Calculated properties

## Ni2CoSn [F-43m]
PBEsol results
cell volume: 199.2 Å³
number of formula units Z: 4
volume per atom: 12.45 Å³

## NaCoZr2H11 [C2/m]
PBE results
volume of the unit cell: 270.5 Å³
number of atoms in the cell: 30
volume per atom: 9.016 Å³

## Ti5FeSb3 [P6_3/mcm]
r2SCAN results
cell volume V: 316.1 Å³
number of formula units Z: 2
volume per atom: 17.56 Å³

## In2GaAl3N6 [Cm]
PBE results
unit cell volume (Z = 2): 299.3 Å³

## CrB-type HfAl [Cmcm]
r2SCAN results
unit-cell volume: 149.8 Å³
number of formula units Z: 4

## SrCrO4 [Ia-3d]
r²SCAN+rVV10 results
volume of the unit cell (144 atoms): 2150 Å³

## GaBSb2 [P3m1]
LDA results
cell volume V (Z = 1): 89.47 Å³
volume per atom: 22.37 Å³

## RuTaO5 [P2_1/c]
r2SCAN results
conventional cell volume (Z = 4): 317.8 Å³

## Cd2Zn2Te3S [Cm]
PBEsol results
cell volume V (32 atoms): 914.4 Å³

## W2MoRu [Fm-3m]
r²SCAN+rVV10+SOC results
volume of the conventional unit cell (Z = 4): 242.9 Å³

## K3Ta2AsS11 [Cc]
revPBE+D3 results
unit cell volume (68 atoms): 1591 Å³
volume per atom: 23.40 Å³

## HfGeSiN4 [I2_12_12_1]
MACE-MPA-0 (machine-learned potential) results
remark: doubtful: it relaxed to a cell whose proportions differ from the given one's by over 8%
volume of the conventional unit cell: 326.8 Å³
number of atoms in the cell: 28
volume per atom: 11.67 Å³